With DFT (PBEsol), we obtain for Sn₃Sr (Pm-3m) a unit-cell volume of 109.5 Å³ and a number of formula units Z of 1. With r2SCAN meta-GGA, we obtain for Sr₂SiS₄ (P2₁/m) a volume of the unit cell of 344.8 Å³, a number of formula units Z of 2 and a volume per atom of 24.63 Å³. With r2SCAN meta-GGA, we obtain for Au₄Mg₅Sc (R-3m) a unit cell volume (hexagonal axes) of 555.3 Å³ and a number of atoms in the cell of 30. Calculations on ZnCdMgTe₃ (Imm2) with PET-MAD-S 1.6 (machine-learned potential) yield a unit cell volume of 388.1 Å³, a number of atoms in the cell of 12 and a volume per atom of 32.34 Å³. With rigid-ion Morse (force field), we obtain for Mg3ZnO4 (Cmmm) a cell volume of 150.5 Å³ and a number of formula units Z of 2. With PET-OMAD-S (machine-learned potential), we obtain for SnHfGe₂O₈ (C2/m) a unit cell volume of 260.4 Å³, a number of formula units Z of 2 and a volume per atom of 10.85 Å³. With r2SCAN+rVV10, we obtain for Al₆Rb₇Si₆ (I4/mmm) a volume of the unit cell (38 atoms) of 1163 Å³. With r2SCAN meta-GGA, we obtain for BeSiN2 (Pmn21) a unit cell volume (8 atoms) of 68.01 Å³. With r2SCAN+rVV10, we obtain for Tl2PaBr6 (P21/c) a unit cell volume (Z = 2) of 625.3 Å³. With Stillinger-Weber (force field), we obtain for ZnHg₂Te₃ (Imm2) a cell volume V of 381.8 Å³ and a number of atoms in the cell of 12. Calculations on K2NiF4-type Ca₂GeO₄ with TPSS yield a unit cell volume of 168.2 Å³ and a number of atoms in the cell of 14. With HSE06 hybrid DFT, we obtain for VCsI₃ (P6₃/mmc) (remark: not the ground state) a cell volume (Z = 2) of 415.5 Å³.